DFT results

crystal & symmetry & method & result & expt. \\
\hline
Ti$_{5}$TaRh$_{6}$ & Immm & DFT-r2SCAN & convex hull distance ΔE$_{hull}$ 0.0 meV atom⁻¹; atomization energy per atom 6.12 eV atom⁻¹; density of states at the Fermi level 0.54 per eV per atom; unrenormalized Sommerfeld coefficient γ$_{0}$ 15.2 mJ/(mol K²); mass density 9.69 g/cm3; ΔH$_{f}$ (incl. SOC) -0.783 eV atom⁻¹ & - \\
orthorhombic Co$_{2}$Si & - & DFT-r2SCAN & convex hull distance ΔE$_{hull}$ 4 meV atom⁻¹; atomization energy per atom 5.02 eV atom⁻¹; density of states at the Fermi level 0.47 per eV per atom; unrenormalized Sommerfeld coefficient γ$_{0}$ 3.33 mJ/(mol K²); mass density 7.74 g/cm3 & density = 7.42 g/cm³ (α (orthorhombic)) \\
NaCuCo$_{2}$F$_{8}$ & Cmmm & r²SCAN+U & convex hull distance ΔE$_{hull}$ 30 meV atom⁻¹; density of states at the Fermi level 0.53 per eV per atom; unrenormalized Sommerfeld coefficient γ$_{0}$ 15.1 mJ/(mol K²); mass density 4.22 g/cm3 & - \\
Ta2FeCoRh2Zn2 & P-4m2 & DFT-r2SCAN & convex hull distance ΔE$_{hull}$ 67 meV atom⁻¹; atomization energy per atom 5.24 eV atom⁻¹; density of states at the Fermi level 0.41 per eV per atom; unrenormalized Sommerfeld coefficient γ$_{0}$ 7.68 mJ/(mol K²); mass density 12.19 g/cm3; ΔH$_{f}$ (incl. SOC) -0.355 eV atom⁻¹ & - \\
Hf$_{2}$ZnGe$_{4}$ & Cmcm & DFT-r2SCAN & convex hull distance ΔE$_{hull}$ 4 meV atom⁻¹; atomization energy per atom 4.65 eV atom⁻¹; density of states at the Fermi level 0.20 per eV per atom; unrenormalized Sommerfeld coefficient γ$_{0}$ 3.36 mJ/(mol K²); mass density 9.79 g/cm3; ΔH$_{f}$ (incl. SOC) -0.405 eV atom⁻¹ & - \\
Ni$_{5}$As & C2/m & DFT-r2SCAN & convex hull distance ΔE$_{hull}$ 64 meV atom⁻¹; atomization energy per atom 4.42 eV atom⁻¹; density of states at the Fermi level 0.99 per eV per atom; unrenormalized Sommerfeld coefficient γ$_{0}$ 14.04 mJ/(mol K²); mass density 9.31 g/cm3 & - \\
CaLa$_{3}$Rh & Pm$\bar{3}$m & DFT-r2SCAN & convex hull distance ΔE$_{hull}$ 78 meV atom⁻¹; atomization energy per atom 4.17 eV atom⁻¹; density of states at the Fermi level 1.43 per eV per atom; unrenormalized Sommerfeld coefficient γ$_{0}$ 16.80 mJ/(mol K²); mass density 4.98 g/cm3 & - \\
SrMgZnIn$_{2}$ & I4mm & DFT-r2SCAN & convex hull distance ΔE$_{hull}$ 102 meV atom⁻¹; atomization energy per atom 2.28 eV atom⁻¹; density of states at the Fermi level 0.41 per eV per atom; unrenormalized Sommerfeld coefficient γ$_{0}$ 4.85 mJ/(mol K²); mass density 5.25 g/cm3 & - \\
Zr$_{6}$AuC$_{4}$ & Cmcm & DFT-r2SCAN & convex hull distance ΔE$_{hull}$ 0.0 meV atom⁻¹; atomization energy per atom 7.09 eV atom⁻¹; density of states at the Fermi level 0.36 per eV per atom; unrenormalized Sommerfeld coefficient γ$_{0}$ 9.2 mJ/(mol K²); mass density 7.76 g/cm3; ΔH$_{f}$ (incl. SOC) -0.921 eV atom⁻¹ & - \\
Sc$_{4}$Ni$_{5}$Zn & P4/mmm & DFT-r2SCAN & convex hull distance ΔE$_{hull}$ 65 meV atom⁻¹; atomization energy per atom 4.51 eV atom⁻¹; density of states at the Fermi level 0.56 per eV per atom; unrenormalized Sommerfeld coefficient γ$_{0}$ 13.1 mJ/(mol K²); mass density 6.06 g/cm3 & - \\
HfZrTiNi$_{3}$PdAs$_{4}$ & Pm & DFT-r2SCAN & convex hull distance ΔE$_{hull}$ 21 meV atom⁻¹; atomization energy per atom 5.02 eV atom⁻¹; density of states at the Fermi level 0.13 per eV per atom; unrenormalized Sommerfeld coefficient γ$_{0}$ 3.5 mJ/(mol K²); mass density 8.47 g/cm3; ΔH$_{f}$ (incl. SOC) -0.813 eV atom⁻¹ & - \\
LaAgSi & P6$_{3}$mc & DFT-r2SCAN & convex hull distance ΔE$_{hull}$ 0.0 meV atom⁻¹; atomization energy per atom 4.45 eV atom⁻¹; density of states at the Fermi level 0.15 per eV per atom; unrenormalized Sommerfeld coefficient γ$_{0}$ 1.05 mJ/(mol K²); mass density 6.43 g/cm3 & - \\